We ran PBE on Pd₃PtGe₂Si₂ (space group Pm) and found that its unit cell volume is 128.4 Å³ and its number of formula units Z is 1. When MnTi3O7 (space group P-1) is calculated with r2SCAN, the unit cell volume (22 atoms) is 234.3 Å³ and the volume per atom is 10.65 Å³. When Bi₂Hg₄TaF₁₂ (space group P1) is calculated with r²SCAN+rVV10, the cell volume V is 1015 Å³, the number of atoms in the cell is 57 and the volume per atom is 17.81 Å³. We ran r2SCAN on AgCu₂NiS₄ (space group I-42m) and found that its cell volume V is 290.7 Å³ and its number of formula units Z is 2. When TiMo15 (space group Pm-3m) is calculated with r2SCAN, the conventional cell volume is 249.5 Å³ and the number of atoms in the cell is 16. When Sr₈Pt₂PdAu (space group P-1) is calculated with GAM, the unit cell volume is 492.6 Å³, the number of atoms in the cell is 12 and the volume per atom is 41.05 Å³. We ran PBE+U on Tl₂Ti₃MnO₉ (space group C2/m) and found that its unit-cell volume is 858.6 Å³ and its number of atoms in the cell is 60. We ran r2SCAN on CuGeC (space group P3) and found that its unit cell volume (72 atoms) is 1100 Å³.